MS-PBEl run on ordered Zn0.25Cd0.75Se0.25Te0.75 in Pmm2 finished: me* = 0.08 m_e